First-principles data

Q: What does r2SCAN+rVV10 give for triclinic RuNbO$_5$ in P-1?
A: The unit cell volume is 312.5 Å³ and the number of formula units Z is 4.

Q: What does AM05 give for orthorhombic BaTiO$_3$ in Amm2?
A: The unit cell volume is 128.5 Å³ and the number of atoms in the cell is 10.

Task: estimate the r²SCAN result for orthorhombic Fe$_4$Pd$_2$Pt$_3$ in Fmm2.
Answer: unit cell volume (Z = 4) 506.9 Å³

Task: estimate the r²SCAN result for monoclinic BaCuNpS$_4$ in P2$_1$/m.
Answer: unit cell volume 316.8 Å³ and number of formula units Z 2

Q: What does PET-MAD-S 1.6 (machine-learned potential) give for triclinic V$_2$Ga$_3$ in P-1?
A: The unit cell volume (Z = 1) is 71.27 Å³.

Q: What does PBEsol give for tetragonal SrCoCuGa$_2$ in P4/mmm?
A: The unit cell volume (Z = 1) is 95.19 Å³.

Q: What does r²SCAN give for tetragonal Fr$_2$PoCl$_4$Br$_2$ in I4/mmm?
A: The unit cell volume is 652.8 Å³, the number of formula units Z is 2 and the volume per atom is 36.27 Å³.

Task: estimate the PBEsol result for orthorhombic Sc$_5$Co$_2$In$_4$ in Pbam.
Answer: unit cell volume 418.7 Å³ and number of formula units Z 2

Q: What does r²SCAN give for Co19Si8B4 in C2?
A: The unit cell volume (62 atoms) is 613.2 Å³ and the volume per atom is 9.890 Å³.

Q: What does PBE give for anatase TiO$_2$?
A: The unit cell volume is 140.0 Å³ and the number of formula units Z is 4.

Task: estimate the r2SCAN+U result for monoclinic Na$_3$Mn$_4$Pd$_8$O$_{24}$ in C2/m.
Answer: unit cell volume (78 atoms) 1058 Å³ and volume per atom 13.57 Å³

Task: estimate the r²SCAN result for hexagonal CsPmO$_2$ in P6$_3$/mmc.
Answer: unit cell volume (Z = 2) 158.6 Å³ and volume per atom 19.83 Å³

Q: What does PBEsol give for MgNi3C in Pm-3m?
A: The unit cell volume is 53.65 Å³ and the number of atoms in the cell is 5.

Task: estimate the r²SCAN result for Nb3Bi2 in I4/mmm.
Answer: unit cell volume 241.1 Å³, number of atoms in the cell 10 and volume per atom 24.11 Å³

Q: What does r²SCAN give for monoclinic Sc$_5$NbN$_6$ in C2/m?
A: The unit cell volume (24 atoms) is 267.1 Å³.

Task: estimate the PBE result for tetragonal In$_2$AlAs$_3$ in I-4m2.
Answer: unit cell volume (12 atoms) 328.9 Å³ and volume per atom 27.41 Å³

Q: What does TPSS give for tetragonal ZrAuSn$_2$ in P4/mmm?
A: The unit cell volume (Z = 1) is 84.52 Å³.

Task: estimate the r²SCAN result for hexagonal LaYPd$_4$In$_2$ in P-6m2.
Answer: unit cell volume (Z = 1) 169.0 Å³ and volume per atom 21.12 Å³

Q: What does r2SCAN+U give for orthorhombic CaTi$_2$O$_4$ in Cmcm?
A: The unit cell volume is 309.7 Å³ and the number of atoms in the cell is 28.

Q: What does r²SCAN give for tetragonal ordered Sn$_{0.5}$Ge$_{0.25}$Si$_{0.25}$ in I-42d?
A: The unit cell volume (16 atoms) is 447.2 Å³ and the volume per atom is 27.95 Å³.

Task: estimate the MACE-MPA-0 (machine-learned potential) result for ZnTa2O6 in P42/mnm.
Answer: unit cell volume (18 atoms) 214.0 Å³

Task: estimate the MS-B86bl result for orthorhombic ordered In$_{0.2}$Al$_{0.8}$Sb$_{0.2}$As$_{0.8}$ in Imm2.
Answer: unit cell volume (20 atoms) 513.9 Å³

Q: What does r²SCAN give for monoclinic AuSn$_4$Sb$_2$ in C2/m?
A: The unit cell volume is 409.7 Å³, the number of formula units Z is 2 and the volume per atom is 29.27 Å³.

Q: What does r2SCAN+rVV10 give for orthorhombic Rb$_2$K$_4$Mg$_3$Si$_3$Te$_6$Se$_6$ in Cmm2?
A: The unit cell volume is 2869 Å³, the number of formula units Z is 4 and the volume per atom is 29.89 Å³.